DFT results

C14H18Co2N2O14 (space group P-1) by r²SCAN+U+rVV10 => net magnetization 0.00 μB per atom
Sc3NiAl3Ge2 (space group P-62m) by r2SCAN meta-GGA => formation energy per atom -0.79 eV atom⁻¹
Mg2Ag3Zn (space group Cmmm) by r2SCAN meta-GGA => 400–700 nm absorption cross section per volume of a sphere in water in the small-particle limit 15 μm²/μm³, 700–1350 nm absorption cross section per volume of a sphere in water in the small-particle limit 2.0 μm²/μm³
C14H11NO (space group P2_1) by r²SCAN+rVV10 => me*[010] 1.5 m_0, effective mass of electrons along the crystallographic a axis 9.0 m_0
HfCoNiSi3 (space group R3m) by DFT (PBEsol) => D(E) averaged from about 0.2 eV below to about 0.2 eV above EF 0.352 states/eV per atom
RbBa2SiO4F (space group I4/mcm), gap: G0W0 by the Bethe-Salpeter equation (on r²SCAN's bands) => BSE binding energy of the lowest singlet exciton 1.217 eV, energy of the first bright exciton relative to the lowest singlet exciton 506 meV, E(first non-dark singlet) − E(S1) 313 meV, total oscillator strength per unit volume of the lowest-energy bright exciton 1.58 per nm³, lowest bright exciton oscillator strength for optimally polarised light 4.7 per nm³, exciton singlet–triplet splitting 51.5 meV
Ta2MoIr (space group P4/mmm) by r2SCAN meta-GGA => mean Bader basin volume V_Bader of Ta 13.7 Å3, mean Bader basin volume V_Bader of Mo 16.7 Å3, mean Bader basin volume V_Bader of Ir 21.1 Å3
CeBiPuO2 (space group I4mm) by r2SCAN meta-GGA => ρλ figure of merit along the worst transport axis 81.4 ×10⁻¹⁶ Ω m², spin polarization of the current -50 %
Y3MgFe (space group C2/m) by r2SCAN meta-GGA => volume per atom 27.3 Å^3/atom
TlAg3S2 (space group Pbcn) by HSE06 hybrid DFT => calculated minimum vertical gap between the valence and conduction bands 1.47 eV, calculated Eg (with SOC) 1.31 eV, calculated minimum direct band gap with spin-orbit coupling 1.37 eV
zinc selenite (space group Pbca) by r2SCAN meta-GGA => Zn RMS displacement per axis at 0 K 0.045 Å, Se RMS displacement per axis at 0 K 0.039 Å, O RMS displacement per axis at 0 K 0.061 Å
YZr2Ga (space group Cmcm), (010) surface, 10.3 Å film by DFT-LDA => work function 3.12 eV